First-principles data

tetragonal perovskite PbTiO3 by DFT (PBEsol) -> lowest optical phonon at the zone centre (negative if imaginary) 93.58 cm⁻¹, mean lattice thermal conductivity at 300 K 4.929 W/(m K), lattice thermal conductivity across the c axis at 300 K 5.660 W/(m K), mean lattice thermal conductivity at 300 K with a single isotope of each element 4.939 W/(m K) [observed: thermal conductivity 2 W/(m K) (single crystal)]
W2AuPd3 (space group #25) by HSE06 hybrid DFT -> lowest optical phonon at the zone centre (negative if imaginary) 71.68 cm⁻¹
Ca2Zn2Sb2O (space group #194) by PET-OMAD-S (machine-learned potential) -> lowest optical phonon at the zone centre (negative if imaginary) 38.64 cm⁻¹
ZrTa2Ru (space group #99) by optPBE-vdW -> lowest optical phonon at the zone centre (negative if imaginary) 113.8 cm⁻¹
In5N4Sb (space group #82) by PET-OMat-S (machine-learned potential) -> lowest optical phonon at the zone centre (negative if imaginary) 68.96 cm⁻¹
ordered Ga0.8Al0.2As (space group #82) by DFT-LDA -> lowest optical phonon at the zone centre (negative if imaginary) 90.25 cm⁻¹
TiPtSi (space group #216) by r2SCAN meta-GGA -> lowest optical phonon at the zone centre (negative if imaginary) 256.0 cm⁻¹, mean lattice thermal conductivity at 300 K 28.91 W/(m K), mean lattice thermal conductivity at 300 K with a single isotope of each element 30.30 W/(m K)
Nb3Mn2Ag (space group P4/mmm) by PET-OMat-S (machine-learned potential) -> lowest optical phonon at the zone centre (negative if imaginary) 73.13 cm⁻¹
rhombohedral graphite (C) (space group R-3m) by optB88-vdW -> lowest optical phonon at the zone centre (negative if imaginary) 857.0 cm⁻¹
A15 V3Pt (space group #223), (001) biaxial strain, ε = +1.6% by CHGNet 0.3.0 (machine-learned potential) -> lowest optical phonon at the zone centre (negative if imaginary) -135.3 cm⁻¹
Ti6Nb3NiPd2 (space group #65), applied [100]–[001] shear of +3.38% by DFT (PBEsol) -> lowest optical phonon at the zone centre (negative if imaginary) 81.56 cm⁻¹
PbFe2S4 (space group #87) by DFT (PBEsol) -> lowest optical phonon at the zone centre (negative if imaginary) -48.84 cm⁻¹
RbNiH (space group #63) by HSE06 hybrid DFT (remark: doubtful: the cells may be in different spin or electronic states, so their differences needn't come from the stated change) -> lowest optical phonon at the zone centre (negative if imaginary) 28.81 cm⁻¹
Ca2ZnSnN (space group #123) by DFT (PBEsol) -> lowest optical phonon at the zone centre (negative if imaginary) -55.17 cm⁻¹
BaSrLaRuO6 (space group R3), -1.5% uniaxial strain along [11-20] by MACE-MPA-0 (machine-learned potential) (remark: not the ground state) -> lowest optical phonon at the zone centre (negative if imaginary) 67.00 cm⁻¹
FrCsAgAlCl6 (space group #216) by DFT (PBEsol) -> lowest optical phonon at the zone centre (negative if imaginary) 48.60 cm⁻¹, mean electronic relative permittivity 3.604, long-wavelength refractive index (mean over directions) 1.899, birefringence (extraordinary less ordinary index) 0.000
YbOCl (space group #166), pressure: 2 GPa by rVV10 -> lowest optical phonon at the zone centre (negative if imaginary) 73.91 cm⁻¹
Zr2Ni4ZnAl (space group #164) by DFT (PBEsol) -> lowest optical phonon at the zone centre (negative if imaginary) 110.0 cm⁻¹, resistivity from phonons at 300 K (in the basal plane) 22.82 μΩ cm, resistivity from phonons at 300 K (along c) 23.64 μΩ cm, electron-phonon coupling constant λ 0.408, electrons' mean free path at 300 K 4.848 nm
Li3SiF7 (space group Cm) by DFT (PBEsol) -> lowest optical phonon at the zone centre (negative if imaginary) 57.87 cm⁻¹
La2Ge2Se (space group #166), applied [0001]–[11-20] shear of +2.25% by r2SCAN meta-GGA -> lowest optical phonon at the zone centre (negative if imaginary) 85.29 cm⁻¹
PtAg3 (space group C2/m) by MACE-MPA-0 (machine-learned potential) -> lowest optical phonon at the zone centre (negative if imaginary) 68.36 cm⁻¹
CuSbTe (space group C2/c) by DFT (PBEsol) -> lowest optical phonon at the zone centre (negative if imaginary) 32.85 cm⁻¹
ordered Sc0.5In0.25Al0.25N (space group #156) by r2SCAN meta-GGA -> lowest optical phonon at the zone centre (negative if imaginary) 86.49 cm⁻¹, mean electronic relative permittivity 5.847, long-wavelength refractive index (mean over directions) 2.418, birefringence (extraordinary less ordinary index) 0.052
Mo5Pt (space group Cmmm) by DFT (PBEsol) -> lowest optical phonon at the zone centre (negative if imaginary) 64.50 cm⁻¹
VTi2W3 (space group #123) by DFT (PBEsol) -> lowest optical phonon at the zone centre (negative if imaginary) 51.57 cm⁻¹
BaCu2O2 (space group #141), applied [100]–[001] shear of +3% by r2SCAN meta-GGA -> lowest optical phonon at the zone centre (negative if imaginary) 49.86 cm⁻¹
NbAuAl2 (space group #123), (100) biaxial strain, ε = +2% by PET-OMat-S (machine-learned potential) -> lowest optical phonon at the zone centre (negative if imaginary) 91.13 cm⁻¹
anti-ReO3 Cu3N, (001) biaxial strain, ε = +0.75% by PBEsol+D3(BJ) -> lowest optical phonon at the zone centre (negative if imaginary) -41.35 cm⁻¹
In2B2P3As (space group #115) by DFT (PBEsol) -> lowest optical phonon at the zone centre (negative if imaginary) 25.40 cm⁻¹
ScAu2Sn (space group I4/mmm) by DFT (PBEsol) -> lowest optical phonon at the zone centre (negative if imaginary) 75.61 cm⁻¹
Ta2Pd (space group #140) by DFT (PBEsol) -> lowest optical phonon at the zone centre (negative if imaginary) 62.68 cm⁻¹, resistivity from phonons at 300 K (in the basal plane) 98.81 μΩ cm, resistivity from phonons at 300 K (along c) 52.04 μΩ cm, electron-phonon coupling constant λ 0.828, electrons' mean free path at 300 K 1.799 nm
L12 Mn3Ge, (001) biaxial strain, ε = +2% by HSE06 hybrid DFT (remark: doubtful) -> lowest optical phonon at the zone centre (negative if imaginary) 138.5 cm⁻¹